compound  space group  theory  result
Na4BeF6  No. 9  DFT-r2SCAN  unit cell volume 603.2 Å³; number of atoms in the cell 44; volume per atom 13.71 Å³
Fe7Mn3  No. 156  MEAM (force field)  unit cell volume (10 atoms) 119.4 Å³; volume per atom 11.94 Å³
PdAl2  Fm-3m  MEAM (force field)  unit cell volume 188.1 Å³; number of formula units Z 4; volume per atom 15.68 Å³
SrCdPCl  No. 25  PET-OMat-S (machine-learned potential)  unit cell volume 108.8 Å³; number of formula units Z 1; volume per atom 27.19 Å³
K2HfCu2S4  No. 12  DFT-HSE06  unit cell volume (18 atoms) 373.5 Å³; volume per atom 20.75 Å³
MgSc7Cr8Te8O48  No. 2  r2SCAN+U  unit cell volume 802.8 Å³; number of atoms in the cell 72
CuScSeTe  No. 160  SCAN+rVV10  unit cell volume (hexagonal axes) 318.1 Å³; number of formula units Z 3
magnesium orthovanadate  No. 166  DFT-HSE06  unit cell volume (hexagonal axes, 39 atoms) 433.7 Å³; volume per atom 11.12 Å³
benitoite-type BaTiSi3O9  -  r2SCAN, at 300 K with vibrations  unit cell volume 378.6 Å³; number of atoms in the cell 28; volume per atom 13.52 Å³
cinnabar-type HgO  P3121  r2SCAN+D3(BJ)  unit cell volume (Z = 3) 97.30 Å³
Zn7(ClO4)(NO3)13  No. 143  r2SCAN+rVV10  unit cell volume 705.9 Å³; number of formula units Z 1
Tb3Pd3Ga8  No. 71  DFT-r2SCAN  unit cell volume (28 atoms) 504.8 Å³
FeCo2Ni5  No. 10  DFT-HSE06  unit cell volume (Z = 1) 91.29 Å³; volume per atom 11.41 Å³
Fe2CoNi  No. 225  DFT-r2SCAN  unit cell volume (Z = 4) 183.7 Å³
Ba4SnSiO8  No. 6  DFT-r2SCAN  unit cell volume 260.0 Å³; number of formula units Z 1; volume per atom 18.57 Å³
Sc5RuAl4  No. 123  SevenNet-0 (machine-learned potential)  unit cell volume (10 atoms) 188.6 Å³; volume per atom 18.86 Å³
ClO2F7  No. 5  r2SCAN+rVV10  unit cell volume (Z = 2) 274.6 Å³
ScMgCo4  No. 216  DFT-r2SCAN  unit cell volume (Z = 4) 322.8 Å³
sulfur  No. 20  DFT (LDA)  unit cell volume 174.9 Å³; number of atoms in the cell 8
Ti2V3Ga  No. 194  DFT-r2SCAN  unit cell volume 178.0 Å³; number of formula units Z 2
cubic perovskite SrNbO3  -  DFT-PBEsol  unit cell volume 64.89 Å³; number of formula units Z 1; volume per atom 12.98 Å³
alpha-ThSi2-type LaSi2  I41/amd  DFT-PBE  unit cell volume 260.9 Å³; number of formula units Z 4; volume per atom 21.74 Å³
Al2Tl2SSe3  No. 156  DFT-PBEsol  unit cell volume (8 atoms) 178.9 Å³
FrScSe2  No. 166  DFT-r2SCAN  unit cell volume (hexagonal axes) 361.4 Å³; number of formula units Z 3
NbCo  No. 51  MACE-MPA-0 (machine-learned potential)  unit cell volume (Z = 2) 56.98 Å³
CaCu3HfTc3O12  No. 148  r2SCAN+U  unit cell volume (hexagonal axes) 649.2 Å³; number of formula units Z 3; volume per atom 10.82 Å³
Ta3VC4  Pm-3m  PET-MAD-S 1.6 (machine-learned potential)  unit cell volume (8 atoms) 85.28 Å³
ZrSe  No. 63  PET-OMAD-S (machine-learned potential)  unit cell volume 154.6 Å³; number of atoms in the cell 8
Pb2SnCl6  R-3m  r2SCAN+rVV10  unit cell volume (hexagonal axes, Z = 3) 810.8 Å³
Ti2Pd2GeSi  No. 26  DFT-HSE06  unit cell volume (12 atoms) 179.5 Å³
Nb2PbC  No. 194  DFT-r2SCAN  unit cell volume (8 atoms) 133.4 Å³
V2WTiO8  No. 6  CHGNet 0.3.0 (machine-learned potential)  unit cell volume 132.7 Å³; number of formula units Z 1